Calculated properties

ZrHf2Sb [Cmcm, orthorhombic] | r2SCAN meta-GGA | magnitude of CQ(Zr): 27.8 MHz | highest ν_NQR(Zr): 7.54 MHz | Sb-site Vzz: -4.47 ×10²¹ V/m² | (Vxx − Vyy)/Vzz at the Sb site: 0.23 | magnitude of CQ(Sb): 58.7 MHz | highest ν_NQR(Sb): 17.4 MHz
Al2ZnCr [P4/mmm, tetragonal] | r2SCAN meta-GGA | magnitude of CQ(Zn): 6.14 MHz | highest ν_NQR(Zn): 1.84 MHz | Al-site Vzz: 1.47 ×10²¹ V/m² | (Vxx − Vyy)/Vzz at the Al site: 0.40 | magnitude of CQ(Al): 5.20 MHz | highest ν_NQR(Al): 1.52 MHz
La6Sb2AsTe3 [C2/m, monoclinic] | r²SCAN+rVV10 | magnitude of CQ(As): 8.67 MHz | highest ν_NQR(As): 4.79 MHz
NbMnS5 [P2_1/m, monoclinic] | r²SCAN+rVV10 | magnitude of CQ(Nb): 18.6 MHz | highest ν_NQR(Nb): 3.08 MHz
LaPd2PtSi [I4mm] | r2SCAN meta-GGA | magnitude of CQ(Pd): 57.9 MHz | highest ν_NQR(Pd): 16.5 MHz | Si-site Vzz: -2.41 ×10²¹ V/m² | (Vxx − Vyy)/Vzz at the Si site: 0.00
V2CrO4 [I4_1/a, tetragonal] | r²SCAN+U | magnitude of CQ(V): 8.08 MHz | highest ν_NQR(V): 1.69 MHz | O-site Vzz: -1.25 ×10²¹ V/m² | (Vxx − Vyy)/Vzz at the O site: 0.37 | magnitude of CQ(O): 0.773 MHz | highest ν_NQR(O): 0.226 MHz
MoSc2MgO6 [P1, triclinic] | r²SCAN+U | magnitude of CQ(Mo): 5.65 MHz | highest ν_NQR(Mo): 1.64 MHz
Al3PtNiCoZr3 [P-6, hexagonal] | r2SCAN meta-GGA | magnitude of CQ(Co): 81.3 MHz | highest ν_NQR(Co): 17.4 MHz | Ni-site Vzz: 3.50 ×10²¹ V/m² | (Vxx − Vyy)/Vzz at the Ni site: 0.00 | magnitude of CQ(Ni): 13.7 MHz | highest ν_NQR(Ni): 6.85 MHz
MgCaB12 [P4/mmm, tetragonal] | r2SCAN meta-GGA | magnitude of CQ(Mg): 0.104 MHz | highest ν_NQR(Mg): 0.031 MHz
IrMgLa2O6 [R-3, rhombohedral] | r2SCAN meta-GGA | magnitude of CQ(Mg): 2.06 MHz | highest ν_NQR(Mg): 0.611 MHz | O-site Vzz: 7.85 ×10²¹ V/m² | (Vxx − Vyy)/Vzz at the O site: 0.36 | magnitude of CQ(O): 4.86 MHz | highest ν_NQR(O): 1.42 MHz
Al3InPt4Ca2 [P-4m2, tetragonal] | r2SCAN meta-GGA | magnitude of CQ(In): 7.27 MHz | highest ν_NQR(In): 1.21 MHz
C14H12CuN2O8S2 [P-1] | r²SCAN+rVV10 | magnitude of CQ(Cu): 81.1 MHz | highest ν_NQR(Cu): 40.8 MHz | S-site Vzz: 2.89 ×10²¹ V/m² | (Vxx − Vyy)/Vzz at the S site: 0.72 | magnitude of CQ(S): 4.86 MHz | highest ν_NQR(S): 2.63 MHz
NiCuF2 [R-3m, rhombohedral] | r²SCAN+U+rVV10 | magnitude of CQ(Ni): 1.14 MHz | highest ν_NQR(Ni): 0.570 MHz | F-site Vzz: -0.97 ×10²¹ V/m² | (Vxx − Vyy)/Vzz at the F site: 0.00
ZrZn11Al [C2/m] | r2SCAN meta-GGA | magnitude of CQ(Al): 1.91 MHz | highest ν_NQR(Al): 0.571 MHz
SnAuMgSc [Pmmm, orthorhombic] | r2SCAN meta-GGA | magnitude of CQ(Mg): 4.12 MHz | highest ν_NQR(Mg): 1.16 MHz | Sn-site Vzz: 22.0 ×10²¹ V/m² | (Vxx − Vyy)/Vzz at the Sn site: 0.86
ZnCuNi2 [I4/mmm, tetragonal] | r2SCAN meta-GGA | magnitude of CQ(Cu): 7.13 MHz | highest ν_NQR(Cu): 3.57 MHz | Zn-site Vzz: -1.06 ×10²¹ V/m² | (Vxx − Vyy)/Vzz at the Zn site: 0.00 | magnitude of CQ(Zn): 3.13 MHz | highest ν_NQR(Zn): 0.940 MHz
Rb5LiBi2 [P63/mmc] | r²SCAN+rVV10 | magnitude of CQ(Bi): 31.4 MHz | highest ν_NQR(Bi): 5.23 MHz
HgCuNa2F6 [P2_1/c, monoclinic] | r²SCAN+U | magnitude of CQ(Cu): 107 MHz | highest ν_NQR(Cu): 53.6 MHz
CoCdPbO4 [Imma, orthorhombic] | r²SCAN+U | magnitude of CQ(Co): 106 MHz | highest ν_NQR(Co): 21.6 MHz
InAuPd2Sc4 [R-3m, rhombohedral] | r2SCAN meta-GGA | magnitude of CQ(In): 68.0 MHz | highest ν_NQR(In): 11.3 MHz
MnHgCu2Se4 [I-42m, tetragonal] | r2SCAN meta-GGA | magnitude of CQ(Mn): 16.1 MHz | highest ν_NQR(Mn): 4.83 MHz | Se-site Vzz: 7.73 ×10²¹ V/m²
AlGaNi2Ti2Li2 [P-4m2, tetragonal] | r2SCAN meta-GGA | magnitude of CQ(Ni): 1.80 MHz | highest ν_NQR(Ni): 1.02 MHz | Ga-site Vzz: 0.34 ×10²¹ V/m² | (Vxx − Vyy)/Vzz at the Ga site: 0.00 | magnitude of CQ(Ga): 1.40 MHz | highest ν_NQR(Ga): 0.701 MHz
Ir2RuCr [Pmm2, orthorhombic] | r2SCAN meta-GGA | magnitude of CQ(Ru): 24.9 MHz | highest ν_NQR(Ru): 7.08 MHz
RuV3Ti2 [R-3m, rhombohedral] | r2SCAN meta-GGA | magnitude of CQ(V): 0.817 MHz | highest ν_NQR(V): 0.169 MHz | Ru-site Vzz: 8.90 ×10²¹ V/m² | (Vxx − Vyy)/Vzz at the Ru site: 0.00 | magnitude of CQ(Ru): 99.0 MHz | highest ν_NQR(Ru): 29.7 MHz